Q: What does r2SCAN+rVV10 give for C22H32CoN2O10 (P1)?
A: The mean Bader charge (N) is -1.10 e, the mean Bader charge (H) is 0.20 e, the mean Bader charge (Co) is 1.36 e, the mean Bader charge (C) is 0.32 e and the mean Bader charge (O) is -1.25 e.

Q: What does r2SCAN+rVV10 give for Ba2Sn2S5 (C2/m)?
A: The mean Bader charge (Ba) is 1.52 e, the mean Bader charge (Sn) is 1.27 e and the mean Bader charge (S) is -1.11 e.

Task: estimate the r²SCAN result for Pd8Ga2Se (C2/m).
Answer: mean Bader charge (Pd) -0.16 e, mean Bader charge (Ga) 0.69 e and mean Bader charge (Se) -0.13 e

Q: What does r2SCAN+rVV10 give for Na2TlPbCl6 (R3)?
A: The mean Bader charge (Na) is 0.88 e, the mean Bader charge (Tl) is 1.04 e, the mean Bader charge (Pb) is 1.34 e and the mean Bader charge (Cl) is -0.69 e.

Q: What does r²SCAN give for YPd2Ga (P63/mmc)?
A: The mean Bader charge (Y) is 1.77 e, the mean Bader charge (Pd) is -0.99 e and the mean Bader charge (Ga) is 0.21 e.

Task: estimate the r²SCAN result for FeCo6Zn (P-6m2).
Answer: mean Bader charge (Fe) 0.27 e, mean Bader charge (Co) -0.05 e and mean Bader charge (Zn) 0.06 e

Task: estimate the r²SCAN result for PtSi64 (P-43m).
Answer: mean Bader charge (Pt) -0.89 e and mean Bader charge (Si) 0.01 e

Task: estimate the r²SCAN result for Fe2Si3 (P-4c2).
Answer: mean Bader charge (Fe) -0.58 e and mean Bader charge (Si) 0.39 e